First-principles data

Formula, Space group, Functional, Unit-cell volume (24 atoms) [Å³]
TiVO₄, Cm, PET-OMat-S (machine-learned potential), 292.1